Simulation summary

compound & symmetry & method & n(0) & high-frequency dielectric constant & 589 nm refractive index & long-wavelength refractive-index anisotropy & birefringence (λ = 589 nm) & threshold energy for direct absorption of 1 per micrometer [eV] \\
\hline
PaPmBa$_2$As$_4$ & P2/m & r2SCAN+rVV10 shifted to the HSE06 gap & 3.63 & 13.2 & 3.39 & 0.233 & 0.267 & 0.64 \\